First-principles data

DD-RSH-CAM run on BaPbF6 (R-3), F vacancy (remark: further charges may be stable) finished: (-/+) thermodynamic transition level above the valence band edge = 6.09 eV, (-/+) thermodynamic transition level below the conduction band edge = 2.39 eV
r2SCAN+U run on CoHfF6 (R-3, rhombohedral) finished: computed smallest direct band-gap energy Eg,dir = 4.10 eV, computed band-gap energy (incl. SOC) = 4.06 eV
r2SCAN meta-GGA run on γ2-Mn5Al8 (R3m, rhombohedral), (10-11) slab, outermost layer Mn2Al, subsurface MnAl2 finished: workfunction = 4.29 eV
HSE06+SOC run on alpha-quartz SiO2 (P3221), electrons finished: 600 K Seebeck coefficient when doped to 1e+18 carriers per cubic centimeter = -493 μV/K, 600 K Seebeck coefficient when doped to 1e+19 carriers per cubic centimeter = -297 μV/K, 600 K Seebeck coefficient when doped to 1e+20 carriers per cubic centimeter = -123 μV/K
SCAN run on Ba3ScO (Pm-3m, cubic) finished: computed electronic band gap = 0.00 eV
r2SCAN meta-GGA run on Cu2Au2Si (Fmm2, orthorhombic) finished: mean Bader effective charge QB of Cu = 0.20 e, mean Bader effective charge QB of Au = -0.48 e, mean Bader effective charge QB of Si = 0.56 e
PET-OMAD-S (machine-learned potential) run on Ba2Nb2O7 (C2/m, monoclinic) (remark: without LO-TO splitting) finished: highest phonon wavenumber at q = 0 (without LO–TO splitting) = 870 cm^-1
HSE06 hybrid DFT run on HgBe4Te5 (I-4m2, tetragonal) finished: computed smallest direct band-gap energy Eg,dir = 2.24 eV
HSE03 run on Rb2V2Br5Cl (Amm2, orthorhombic) (remark: not the ground state) finished: mean atomic volume = 31.4 Å3/atom
r2SCAN meta-GGA run on HoCu4Ag (F-43m), (110) surface, ending in half a plane of Cu over HoCu2Ag finished: surface formation energy = 1.66 J m-2
r2SCAN meta-GGA run on Pt2Ag2Au5 (P-1, triclinic) finished: computed electronic band gap = 0.00 eV
mBEEF run on TaNb5C3 (Cm) finished: mean atomic volume = 13.7 Å3/atom
r2SCAN meta-GGA run on YHSe (P-6m2, hexagonal) finished: ordinary index of refraction no (E ⊥ c) = 2.796, refractive index nc (E ∥ c) = 2.800
r2SCAN meta-GGA run on Fe2Pd7Cu2 (C2/m, monoclinic) finished: mean atomic volume = 14.2 Å3/atom
r2SCAN meta-GGA run on Hf2N (P4_2/mnm, tetragonal) finished: computed electronic band gap = 0.00 eV
r2SCAN meta-GGA run on MgTiCoNi (F-43m, cubic) finished: unscreened plasma frequency = 3.83 eV, rms electron group velocity at EF = 4.22 ×10⁵ m/s, ρ0λ product = 14.8 ×10⁻¹⁶ Ω m²
r2SCAN meta-GGA run on Hf9W4As (P63/mmc) finished: As 4p orbital occupancy per atom = 3.8, occupied As 4p band center relative to the Fermi level = -4.37 eV
r2SCAN meta-GGA run on La2Co3Sn5 (Ibam, orthorhombic) finished: mean Bader effective charge QB of La = 1.47 e, mean Bader effective charge QB of Co = -0.43 e, mean Bader effective charge QB of Sn = -0.33 e
r2SCAN meta-GGA run on CsKIn2I4 (P2/m), neutral In vacancy (site 1 of 2), 32-atom cell finished: net spin magnetic moment per cell = 1 μ_B, highest spin magnetic moment among all atomic sites = 0.084 μ_B
r2SCAN+rVV10 run on (C10H6)(C8H4N2) (P-1) finished: average electron effective mass = 5.40 m0
r2SCAN meta-GGA run on NaTbO2 (I4_1/amd, tetragonal) finished: mean atomic volume = 13.8 Å3/atom
r2SCAN+rVV10 with HSE06 band edges run on KCuS (Pnma, orthorhombic), N replacing S (NS), at the chemical potential limit most favorable to the defect finished: formation energy ΔEf with the Fermi level at the center of the bandgap = 3.03 eV
r2SCAN meta-GGA run on Ga2SbP (I-42d, tetragonal), absolute temperature 300 K finished: frequency ω at which the normalized cumulative κL reaches 50% = 49 cm^-1, frequency ω at which the normalized cumulative κL reaches 90% = 90 cm^-1
r2SCAN meta-GGA run on Pd3Cu3Au2 (Pmmm) finished: imaginary dielectric function ε2 (interband only) at 0.5 eV = 43, imaginary dielectric function ε2 (interband only) at 0.75 eV = 23, imaginary dielectric function ε2 (interband only) at 1 eV = 23, imaginary dielectric function ε2 (interband only) at 1.25 eV = 22, imaginary dielectric function ε2 (interband only) at 1.5 eV = 20, imaginary dielectric function ε2 (interband only) at 2 eV = 15
r2SCAN meta-GGA run on Ac3NbO7 (Cmm2, orthorhombic) finished: mean atomic volume = 16.7 Å3/atom
r2SCAN meta-GGA run on MgRuO4 (P2/c, monoclinic), (110) slab, outermost layer 2 O (out of 3 O), subsurface O (out of 3 O) and O finished: scalar surface stress ½ Tr f (positive if tensile) = 0.9 N/m
r2SCAN+rVV10 run on SrCuCrTe3 (Cmcm) finished: computed band-gap energy (incl. SOC) = 0.00 eV
r2SCAN meta-GGA run on Y4RhIr2 (R-3m) (remark: metallic, and in good metals electrons carry most of the heat) finished: Pugh's ratio B/G = 2.56, longitudinal speed of sound = 4.22 km s⁻¹, transverse wave speed cT = 2.14 km s⁻¹, average speed of sound = 2.40 km s⁻¹, characteristic Debye temperature Θ = 253 K, minimal lattice thermal conductivity (k_min) = 0.60 W/m-K
r2SCAN+rVV10 run on Sb1.917Cr0.083S3 (Pnma, orthorhombic), randomly substituted solid solution finished: enthalpy of mixing = 10.3 meV/atom, interaction parameter Ω = 0.644 eV per shared site, net spin magnetic moment per atom = 0.05 μB per atom, density = 4.55 g/cm³, volume in excess of the Vegard's law prediction = -0.3 %
SevenNet-0 (machine-learned potential) run on Hf4VRu (P4/mmm, tetragonal) (remark: not the ground state) finished: mean atomic volume = 19.0 Å3/atom
r2SCAN meta-GGA run on La2CoGaC (P4/mmm, tetragonal) finished: imaginary dielectric function ε2 (interband only) at 0.5 eV = 78, imaginary dielectric function ε2 (interband only) at 0.75 eV = 56, imaginary dielectric function ε2 (interband only) at 1 eV = 37, imaginary dielectric function ε2 (interband only) at 1.25 eV = 25, imaginary dielectric function ε2 (interband only) at 1.5 eV = 28, imaginary dielectric function ε2 (interband only) at 2 eV = 15
r2SCAN+rVV10 run on Fm-3m BaO(100) on I41/amd TiO2(112) finished: work per unit area to separate the interface into two free surfaces = 0.629 J m-2, shortest interatomic distance across the interface = 2.79 Å, interface dipole (ID) = -1.91 eV